[DFT-r2SCAN] Mn4Co4C (I4/mmm): site magnetic moment (max.) = 3.62 Bohr magnetons, magnetisation μ0M = 2.07 T, absolute DOS spin polarization at EF = 62 %, energy change from FM to the most stable non-FM ordering = 183.9 meV per magnetic atom
[DFT-r2SCAN] TiNiSi2 (Cmcm): bulk elastic modulus = 159 GPa
[DFT-HSE06] zinc-blende SiGe (F-43m), P on Si's site next to interstitial O, an ordered alloy (remark: P_Si–O_i(+1) can rearrange into a lower defect; P_Si(+1) can rearrange into a lower defect): binding energy of the complex (EF at the VBM, > 0 is attractive) = 0.16 eV, binding energy of the complex (EF at midgap, > 0 is attractive) = 0.16 eV, binding energy of the complex (EF at the CBM, > 0 is attractive) = 0.16 eV, binding energy of the complex (neutral defects, > 0 is attractive) = 0.16 eV
[DFT-PBEsol] MgS (P42/mnm): computed min. direct gap = 3.290 eV
[PET-OMat-S (machine-learned potential)] NbRhPb (F-43m): min. optical phonon freq. at Γ (imag. as negative) = 156.6 cm^-1
[DFT-r2SCAN] EuCu2Sb2 (P4/nmm): occupied Sb 5s band center relative to the Fermi level = -9.78 eV, Sb 5p orbital occupancy per atom = 3.8, occupied Sb 5p band center relative to the Fermi level = -3.47 eV
[DFT-r2SCAN] CsRb2F3 (Immm): cesium electric field gradient (Vzz) = 4.24 ×10²¹ V/m², cesium electric field gradient (EFG) asymmetry parameter = 0.53, modulus of the cesium nuclear quadrupole coupling e²Qq/h = 0.352 MHz, highest zero-field quadrupole resonance frequency of the Cs nuclei = 0.073 MHz, rubidium electric field gradient (Vzz) = -1.41 ×10²¹ V/m², rubidium electric field gradient (EFG) asymmetry parameter = 0.88
[r2SCAN+U] Sr6CuRu2O12 (C2/m): copper electric field gradient (Vzz) = 19.8 ×10²¹ V/m², copper electric field gradient (EFG) asymmetry parameter = 0.00, modulus of the copper nuclear quadrupole coupling e²Qq/h = 105 MHz, highest zero-field quadrupole resonance frequency of the Cu nuclei = 52.7 MHz, ruthenium electric field gradient (Vzz) = -0.68 ×10²¹ V/m², ruthenium electric field gradient (EFG) asymmetry parameter = 0.92
[DFT-r2SCAN] Mg3Pd12In (P4/mmm): average partial charge on magnesium by Bader partitioning = 1.62 e, average partial charge on palladium by Bader partitioning = -0.48 e, average partial charge on indium by Bader partitioning = 0.85 e
[the Boltzmann equation for a metal (on r2SCAN's electron-phonon coupling, with PBEsol's spin-orbit correction)] Li2AuGa (F-43m): electron mean free path λ at room temperature (r2SCAN, with any SOC correction) = 10.3 nm, ρph(300 K) = 9.17 μΩ·cm, electrical resistivity of a square nanowire 8 nm wide at room temperature (r2SCAN, with any SOC correction) = 20.5 μΩ·cm, electron transport relaxation time τtr at room temperature (Drude model, r2SCAN, incl. any SOC correction) = 9.1 fs, maximum-to-minimum directional resistivity ratio from r2SCAN with any spin-orbit coupling correction = 1.00, lowest principal value of ρe-ph at room temperature from r2SCAN with any correction for spin-orbit interaction = 9.17 μΩ·cm
[DFT (LDA)] Ir3Co4 (11-20) (R-3m), t_film = 3.9 Å: magnetization M = 0.99 μ_B/atom
[HSEsol] GdCuOSe (P4/nmm): min. optical phonon freq. at Γ (imag. as negative) = 59.81 cm^-1
[r2SCAN+D3(BJ)] ordered HfS1.5Se0.5 (Pm): min. optical phonon freq. at Γ (imag. as negative) = 59.35 cm^-1
[PET-OMat-S (machine-learned potential)] HfPt6Ga (P4/mmm): min. optical phonon freq. at Γ (imag. as negative) = 65.76 cm^-1
[DFT-r2SCAN] CeEuPt2Ge4 (Amm2): Ce 5d PDOS at EF (states/eV/Ce atom) = 0.44, Ce 4f PDOS at EF (states/eV/Ce atom) = 0.74, Eu 5d PDOS at EF (states/eV/Eu atom) = 0.37, Eu 4f PDOS at EF (states/eV/Eu atom) = 1.03, Pt 5d PDOS at EF (states/eV/Pt atom) = 0.25, Ge 4s PDOS at EF (states/eV/Ge atom) = 0.073
[DFT-r2SCAN] La2Pd3SnGe4 (P-4m2): ε2 at 0.5 eV excluding the intraband (Drude) term = 59, ε2 at 0.75 eV excluding the intraband (Drude) term = 31, ε2 at 1 eV excluding the intraband (Drude) term = 27, ε2 at 1.25 eV excluding the intraband (Drude) term = 26, ε2 at 1.5 eV excluding the intraband (Drude) term = 21, ε2 at 2 eV excluding the intraband (Drude) term = 23
[r2SCAN+rVV10] MgCdSn2As4 (I-4), temperature: 300 K: upper cut-off frequency enclosing 50% of the integrated spectral thermal conductivity κ(ω) = 30 cm^-1, upper cut-off frequency enclosing 90% of the integrated spectral thermal conductivity κ(ω) = 75 cm^-1
[r2SCAN+rVV10] Ag(001) on Al-ended AlB2(0001) (aluminium diboride structure): work of separation W_sep = 2.20 J m⁻², Wad (capped at 2γ_metal) = 2.20 J m⁻², wetting angle = 46 °, interfacial spacing d = 2.04 Å
[PET-OMat-S+D3(BJ) (machine-learned potential)] PtSeSO8 (Cm), biaxial ε∥ = -0.8%, (010) plane: min. optical phonon freq. at Γ (imag. as negative) = 78.46 cm^-1
[r2SCAN+rVV10] C14H14ClNO4 (P-1): hole effective mass at 5 degrees from the crystallographic a direction = 6.1 m0
[HISS] Rh3Ru (Pm-3m): computed bandgap energy = 0.00 eV
[DFT-r2SCAN] AlVO4 (C2221): shortest V–O distance = 1.70 Å, shortest Al–O distance = 1.75 Å
[r2SCAN+U+rVV10] Rb2CuMnI6 (Cm): magnetisation μ0M = 0.12 T, electron spin polarisation at εF = 100 %
[DFT-r2SCAN] ZrPd2Cu (100) (I4/mmm), t_film = 3.9 Å: work function φ = 4.20 eV